Computed values

Within DFT (r2SCAN), cubic GdCa₃Sb₃ (P2₁3, #198) is found to have a magnetic moment of 0.00 μB per formula unit.
Within DFT-PBEsol, L10 FeNi (P4/mmm, #123) is found to have a net magnetic moment of 3.20 μB per formula unit.
trigonal Zn₂Pt₂Ca₂SrP₄ (P3̄m1, #164) was studied in DFT (r2SCAN), where its magnetic moment per formula unit equals 0.00 μB.
Within DFT-PBEsol, orthorhombic SnZr₂Y (Cmcm, #63) is found to have a total magnetic moment of 0.00 μB per formula unit.
Within hybrid DFT (HSE06), tetragonal Sn₂Ag₁₅P₁₅N₃₂ (I4̄, #82) is found to have a total spin moment of 0.00 μB/formula unit.
full-Heusler Fe2TiGe (Fm-3m) was studied in DFT (r2SCAN), where its net moment per formula unit equals 0.00 μB.
hexagonal Sn₂Ni₃Sb (P6/mmm, #191) was studied in DFT (r2SCAN), where its net moment per formula unit equals 0.00 μB.
orthorhombic VGeSn (Fdd2, #43) was studied in PW91 (remark: another spin order may be lower), where its total magnetic moment equals 0.67 μB per formula unit.
Within DFT (r2SCAN), orthorhombic IrSm₃O₇ (P2₁2₁2₁, #19) (remark: 4f moments left out) is found to have a net magnetic moment of 0.00 μB/formula unit.
Within SCAN, cubic MnAuPt₆ (Fm3̄m, #225) (remark: not the ground state) is found to have a magnetic moment of 5.14 μB/formula unit.
Within TM, Co3Pt4Cu5 (P3m1) (remark: another spin order may be lower) is found to have a magnetic moment of 5.78 μB per formula unit.
TaTiCo4Al2 (P4/mmm) was studied in DFT (LDA), where its total magnetic moment equals 1.84 μB per formula unit.
KLiSb2O6 (R3) was studied in HSE06+D3, where its magnetic moment equals 0.00 μB/formula unit.
Within DFT (r2SCAN), Ag(HF2)F2 (C2/m) is found to have a total spin moment of 0.00 μB per formula unit.
tetragonal Pb₂BaF₆ (I4/mmm, #139) was studied in DFT (r2SCAN), where its total spin moment per formula unit equals 0.00 μB.
rhombohedral Ni₈Mg₃Er (R3m, #160) was studied in DFT (r2SCAN) (remark: 4f moments left out; the magnetic order is undecided), where its total magnetic moment equals 0.00 μB per formula unit.
Within DFT (r2SCAN), orthorhombic SnTi₂CaO₆ (Pmc2₁, #26) is found to have a net magnetic moment of 0.00 μB/formula unit.
Within hybrid DFT (HSE06), Na2TiWO6 (P31c) is found to have a total magnetic moment of 0.00 μB/formula unit.
Within PBE+U, rhombohedral CrGaO₃ (R3c, #161) is found to have a total magnetic moment of 3.0 μB per formula unit.
Within DFT (r2SCAN), monoclinic Cu₃AgK₂F₁₂ (Cm, #8) is found to have a magnetic moment of 0.00 μB/formula unit.
Within DFT (LDA), tetragonal PbFeBa₂S₆ (P4/mmm, #123) (remark: another spin order may be lower) is found to have a net moment m per formula unit of 3.13 μ_B.
NaBa2NbO4(O2) (Imm2) was studied in DFT (r2SCAN), where its magnetic moment equals 0.00 μB/formula unit.
Within r2SCAN+rVV10, monoclinic VOSe (P2/m, #10) (remark: the magnetic order is undecided) is found to have a magnetic moment per formula unit of 1.04 μB.
Within DFT (r2SCAN), V3Co3Ga2 (Pn-3m) is found to have a net moment of 2.63 μB/formula unit.